Calculated properties

Within r²SCAN+rVV10, LaScO3(001)/cubic SrZrO3(110) is found to have a work of separation of 3.14 J m-2 and a minimum interfacial distance of 2.07 Å.
Within r2SCAN meta-GGA, intermetallic MgPdAu6 [P-6m2, No. 187] is found to have an imaginary part of the interband dielectric function at 0.5 eV of 103, an imaginary part of the interband dielectric function at 0.75 eV of 28, an imaginary part of the interband dielectric function at 1 eV of 13, an imaginary part of the interband dielectric function at 1.25 eV of 13, an imaginary part of the interband dielectric function at 1.5 eV of 12 and an imaginary part of the interband dielectric function at 2 eV of 10.